Computed values

Nb2Pt3 (Immm, orthorhombic) / PBEsol / cell volume V 157.4 Å³ / number of formula units Z 2
InAuO (Cmme, orthorhombic) / PBE / cell volume V (12 atoms) 261.5 Å³ / volume per atom 21.79 Å³
titanium nitride fluoride (F-43m, cubic) / PET-MAD-S 1.6+D3(BJ) (machine-learned potential) / cell volume V 116.3 Å³ / number of atoms in the cell 12 / volume per atom 9.690 Å³
tin monoxide (Cmc2_1, orthorhombic) / PET-OMat-S+D3(BJ) (machine-learned potential) / cell volume V (16 atoms) 274.8 Å³
Mg3HfPd4 (I4/mmm, tetragonal) / r2SCAN / cell volume V (16 atoms) 263.4 Å³ / volume per atom 16.46 Å³
TiTa2Mo (F-43m) / PET-OMat-S (machine-learned potential) / cell volume V (16 atoms) 274.9 Å³
Cr4N (Pm-3m, cubic) / PBEsol / cell volume V 51.97 Å³ / number of formula units Z 1 / volume per atom 10.39 Å³
HfTi2O3 (P-62m) / r2SCAN / cell volume V (6 atoms) 65.46 Å³
TaGa (P4/mmm, tetragonal) / r2SCAN / cell volume V (Z = 1) 32.58 Å³ / volume per atom 16.29 Å³
CuGa3P2Te2 (P-4m2, tetragonal) / r2SCAN / cell volume V 188.5 Å³ / number of atoms in the cell 8
Ag4TeO4S (P2_13, cubic) / PET-OMat-S (machine-learned potential) / cell volume V 700.3 Å³ / number of atoms in the cell 40 / volume per atom 17.51 Å³
Mg2Zr2Zn (I4/mmm, tetragonal) / r2SCAN / cell volume V 205.9 Å³ / number of formula units Z 2 / volume per atom 20.59 Å³
Mn2ZnAs2 (P-3m1) / BEEF-vdW / cell volume V 87.20 Å³ / number of atoms in the cell 5
GeSi2 (Imma) / GFN1-xTB (tight binding) / cell volume V 272.4 Å³ / number of atoms in the cell 12
Hf2VSnSe8 (P-3m1, trigonal) / PBE+D3(BJ) / cell volume V 279.4 Å³ / number of formula units Z 1 / volume per atom 23.28 Å³
CuAgGa2Se4 (C2, monoclinic) / PBEsol / cell volume V (Z = 2) 366.3 Å³
KLiNb2O6 (R3, rhombohedral) / TM / cell volume V (hexagonal axes) 372.0 Å³ / number of atoms in the cell 30
wurtz-kesterite Li2ZnSnSe4 / BLYP / cell volume V (16 atoms) 431.7 Å³
Sn2Ge5Si (C2/m, monoclinic) / r2SCAN / cell volume V 825.3 Å³ / number of formula units Z 4
Ru2B3 (P6_3/mmc, hexagonal) / PET-OMat-S (machine-learned potential) / cell volume V (Z = 2) 94.55 Å³ / volume per atom 9.455 Å³
Pt3Ni (P4/mmm) / MS-B86bl / cell volume V (Z = 1) 55.79 Å³ / volume per atom 13.95 Å³
Li4C2H3 (P-6m2, hexagonal) / r2SCAN / cell volume V 63.27 Å³ / number of formula units Z 1
Ba3Hf2TiO9 (P-3m1) / r2SCAN / cell volume V 208.9 Å³ / number of formula units Z 1 / volume per atom 13.92 Å³
Y2Si (Cmcm, orthorhombic) / r2SCAN / cell volume V (Z = 4) 313.5 Å³